First-principles data

crystal & space group & theory & result \\
\hline
NaBiO2 & C2/c & r²SCAN & unit cell volume (16 atoms) 248.4 Å³; volume per atom 15.52 Å³ \\
trigonal Ni-Cu-Al compound NiCuAl & P3m1 & GGA-PBE & unit cell volume 37.71 Å³; number of atoms in the cell 3 \\
K2LiTiP2 & Ibam & r²SCAN & unit cell volume 572.4 Å³; number of atoms in the cell 24; volume per atom 23.85 Å³ \\
AuCu3-type In$_3$Y & Pm$\bar{3}$m & GGA-PBEsol & unit cell volume (4 atoms) 95.22 Å³; volume per atom 23.80 Å³ \\
MnNi2Zn4 & R-3m & r²SCAN+rVV10 & unit cell volume (hexagonal axes, 21 atoms) 265.0 Å³ \\
rhombohedral Fe-Co-Ni compound FeCoNi$_5$ & R3m & PET-OMat-S (machine-learned potential) & unit cell volume (hexagonal axes, Z = 3) 228.7 Å³ \\
cubic Hf$_3$GeO$_8$ & Pm$\bar{3}$m & GGA-PBEsol & unit cell volume 123.9 Å³; number of atoms in the cell 12 \\
Sb3Te4 & Cmmm & HSE & unit cell volume 466.0 Å³; number of atoms in the cell 14; volume per atom 33.29 Å³ \\
rhombohedral potassium lutetium oxide (KLuO$_2$) & R$\bar{3}$m & HSE & unit cell volume (hexagonal axes, 12 atoms) 184.3 Å³ \\
orthorhombic cesium lithium aluminum phosphide (Cs$_2$LiAlP$_2$) & Ibam & r²SCAN+rVV10 & unit cell volume (Z = 4) 637.9 Å³ \\
rhombohedral magnesium selenite & R$\bar{3}$ & HSE06+D3 & unit cell volume (hexagonal axes) 383.1 Å³; number of atoms in the cell 30; volume per atom 12.77 Å³ \\
trigonal lithium calcium aluminum fluoride & P$\bar{3}$1m & GGA-PBEsol & unit cell volume 214.5 Å³; number of atoms in the cell 18; volume per atom 11.92 Å³ \\
monoclinic indium gallium chloride (InGaCl$_6$) & C2 & HSE06+D3 & unit cell volume 412.8 Å³; number of formula units Z 2 \\
hexagonal Ga$_3$SmK$_3$B$_{12}$S$_{12}$I & P6$_3$22 & optB86b-vdW & unit cell volume (Z = 2) 1329 Å³ \\
A-type yttria & - & r²SCAN & unit cell volume (5 atoms) 67.66 Å³ \\
tetragonal silver lanthanum molybdate & I$\bar{4}$ & r²SCAN+rVV10 & unit cell volume 328.2 Å³; number of atoms in the cell 24 \\